DFT results

With Boltzmann equation in the hybrid HSE06, we obtain for tetragonal AgCu2SbS4 (I-42m, #121) (temperature: 300) an average κL at 300 K (HSE06, BTE) of 1.78 W m⁻¹ K⁻¹, a smallest principal value of the HSE06 BTE lattice thermal conductivity tensor at 300 K of 1.71 W m⁻¹ K⁻¹, a lattice thermal conductivity anisotropy ratio κ_max/κ_min at 300 K (BTE, HSE06) of 1.06, a HSE06 mean relative line width of the phonon modes at 300 K from the Peierls-Boltzmann equation of 4.07 % and a relative coherence contribution to the lattice thermal conductivity at 300 K (BTE, HSE06) of 6.78 %.